DFT results

- NbAuGa2 (space group P4/mmm): r2SCAN energy above hull 20 meV/atom, cohesive energy 4.18 eV/atom, states at Fermi level 0.27 per eV per atom, unenhanced Sommerfeld coefficient 2.52 mJ/(mol K²), density 10.98 g/cm³, formation energy with spin-orbit coupling -0.312 eV/atom
- V₁₂Si₃P (space group No. 47): r2SCAN energy above hull 5 meV/atom, cohesive energy 5.15 eV/atom, states at Fermi level 1.20 per eV per atom, unenhanced Sommerfeld coefficient 45.1 mJ/(mol K²), density 5.97 g/cm³
- Ba₃CuAu₃ (space group No. 44): r2SCAN energy above hull 48 meV/atom, cohesive energy 3.52 eV/atom, states at Fermi level 0.65 per eV per atom, unenhanced Sommerfeld coefficient 10.78 mJ/(mol K²), density 8.17 g/cm³, formation energy with spin-orbit coupling -0.624 eV/atom
- Pd₈In₂Bi (space group No. 12): r2SCAN energy above hull 52 meV/atom, cohesive energy 4.02 eV/atom, states at Fermi level 0.47 per eV per atom, unenhanced Sommerfeld coefficient 12.2 mJ/(mol K²), density 11.67 g/cm³, formation energy with spin-orbit coupling -0.369 eV/atom
- PrAgSn (space group No. 186): r2SCAN (remark: 4f levels left out) energy above hull 0.0 meV/atom, states at Fermi level 0.13 per eV per atom, unenhanced Sommerfeld coefficient 0.93 mJ/(mol K²), density 7.87 g/cm³, formation energy with spin-orbit coupling -0.690 eV/atom
- FrHgAs (space group P63/mmc): r2SCAN+rVV10 energy above hull 0.0 meV/atom, states at Fermi level 0.03 per eV per atom, unenhanced Sommerfeld coefficient 0.24 mJ/(mol K²), density 7.80 g/cm³, formation energy with spin-orbit coupling -0.441 eV/atom
- YMg₄Ru (space group No. 65): r2SCAN energy above hull 20 meV/atom, cohesive energy 3.00 eV/atom, states at Fermi level 0.45 per eV per atom, unenhanced Sommerfeld coefficient 6.36 mJ/(mol K²), density 3.69 g/cm³
- Hf₃Ti₂Rh₃ (space group No. 71): r2SCAN energy above hull 28 meV/atom, cohesive energy 6.30 eV/atom, states at Fermi level 0.54 per eV per atom, unenhanced Sommerfeld coefficient 10.24 mJ/(mol K²), density 11.37 g/cm³, formation energy with spin-orbit coupling -0.705 eV/atom